compound; space group; theory; result; experiment
Eu(BF₄)Cl; Pmn2₁, No. 31; r²SCAN; "hull distance 0.0 meV atom⁻¹; E_coh per atom 5.18 eV per atom; theoretical density 4.55 g/cm³"; -
Ba₄SbAsI₂; P2/m, No. 10; r2SCAN+rVV10; "hull distance 8 meV atom⁻¹; E_coh per atom 3.91 eV per atom; theoretical density 4.80 g/cm³; formation enthalpy with spin-orbit coupling -1.700 eV per atom"; -
RbK₂GaSb₂; Ibam, No. 72; r2SCAN+rVV10; "hull distance 29 meV atom⁻¹; E_coh per atom 2.40 eV per atom; theoretical density 3.42 g/cm³; formation enthalpy with spin-orbit coupling -0.517 eV per atom"; -
BiInSn2Se5; Cmc21; r2SCAN+rVV10; "hull distance 29 meV atom⁻¹; E_coh per atom 3.34 eV per atom; theoretical density 6.32 g/cm³; formation enthalpy with spin-orbit coupling -0.457 eV per atom"; -
ordered Cs₁.₅Rb₀.₅NpSe₃; C2/m, No. 12; r2SCAN+rVV10; "hull distance 7 meV atom⁻¹; E_coh per atom 4.02 eV per atom; theoretical density 5.61 g/cm³; formation enthalpy with spin-orbit coupling -1.584 eV per atom"; -
C36H20N10O10Pb2; P-1; r2SCAN+rVV10; "hull distance 303 meV atom⁻¹; E_coh per atom 5.37 eV per atom; theoretical density 2.43 g/cm³; formation enthalpy with spin-orbit coupling -0.147 eV per atom"; -
FeSc₂NpO₈; Cmmm, No. 65; r2SCAN+U; "hull distance 110 meV atom⁻¹; theoretical density 5.80 g/cm³"; -
BaCu(SeO₃)₂; P2₁/c, No. 14; r²SCAN; "hull distance 6 meV atom⁻¹; E_coh per atom 4.24 eV per atom; theoretical density 4.83 g/cm³"; -
Sr₅Si₂N₆; C2/m, No. 12; r²SCAN; "hull distance 21 meV atom⁻¹; E_coh per atom 4.79 eV per atom; theoretical density 4.47 g/cm³"; -
Li₃NpN₃; Pm3̄m, No. 221; r²SCAN; "hull distance 0.0 meV atom⁻¹; E_coh per atom 4.43 eV per atom; theoretical density 6.20 g/cm³; formation enthalpy with spin-orbit coupling -1.106 eV per atom"; -
C₁₄H₁₂O₂Se; C2/c, No. 15; r2SCAN+rVV10; "hull distance 254 meV atom⁻¹; E_coh per atom 5.03 eV per atom; theoretical density 1.72 g/cm³"; -
BaLuCuS₃; Cmcm, No. 63; r²SCAN; "hull distance 0.0 meV atom⁻¹; E_coh per atom 5.14 eV per atom; theoretical density 5.83 g/cm³"; -
olivine-type Ca₂SnS₄; -; r2SCAN+rVV10; "hull distance 22 meV atom⁻¹; E_coh per atom 4.51 eV per atom; theoretical density 2.94 g/cm³; formation enthalpy with spin-orbit coupling -1.620 eV per atom"; density = 2.9256 g/cm³ (orthorhombic, calculated from X-ray cell)
Gd2Ge2O7; P1; r²SCAN; "hull distance 8 meV atom⁻¹; E_coh per atom 6.02 eV per atom; theoretical density 6.63 g/cm³"; Gd2Ge2O7 (phase not stated): density = 6.7 g/cm³
SrCa₂PdO₅; Immm, No. 71; r²SCAN; "hull distance 58 meV atom⁻¹; E_coh per atom 5.00 eV per atom; theoretical density 4.87 g/cm³"; -
C₁₉H₁₅BrN₂O; P1̄, No. 2; r2SCAN+rVV10; "hull distance 228 meV atom⁻¹; E_coh per atom 5.18 eV per atom; theoretical density 1.60 g/cm³"; -